First-principles data

CdInVF6 (C2, no. 5)
functional: r²SCAN+U
formation energy per atom: -2.6 eV per atom

Y2MnCuSi4 (Amm2, no. 38), on the lattice of La2MnCuSi4
functional: MS-B86bl
net spin moment: 0.3 μB per atom

PrAgSn (P63mc)
functional: r²SCAN+SOC
remark: The undoped crystal's own electrons and holes change the coefficient by 10 μV/K or more up to 10²⁰ per cm³ at 300 K, up to 10²⁰ at 600 K and up to 10²⁰ at 900 K, and the second set's often at heavier doping and lower temperature too. Those values, of which some even have their sign reversed, hang on the overlap, and on giving electrons and holes the same relaxation time. r2SCAN can close a real gap. In the DFT code and without spin-orbit coupling, HSE06 gives these bands no gap
intrinsic carrier concentration n_i at T = 300 K: 2.5e+20 cm⁻³
intrinsic carrier concentration n_i at T = 600 K: 2.8e+20 cm⁻³
intrinsic carrier concentration n_i at T = 900 K: 3.5e+20 cm⁻³

Sm2CoGa8 (P4/mmm, no. 123)
functional: r2SCAN
absorptive part of the interband relative permittivity at 0.5 eV: 40
absorptive part of the interband relative permittivity at 0.75 eV: 34
absorptive part of the interband relative permittivity at 1 eV: 40
absorptive part of the interband relative permittivity at 1.25 eV: 35
absorptive part of the interband relative permittivity at 1.5 eV: 36
absorptive part of the interband relative permittivity at 2 eV: 29